Computed values

HfTaVO₆ (space group P312, No. 149)
functional: DFT-PBE
cell volume V (Z = 1): 104.8 Å³

Sc5Rh4Sn (space group P4/mmm)
functional: PET-OMAD-S (machine-learned potential)
cell volume V (Z = 1): 173.7 Å³

Sc₁₈WMo₂O₃₆ (space group P-3, No. 147)
functional: r2SCANh
cell volume V (Z = 1): 640.7 Å³

MgSiO₃ (space group C2/m, No. 12)
functional: SevenNet-0 (machine-learned potential)
cell volume V: 207.4 Å³
number of atoms in the cell: 20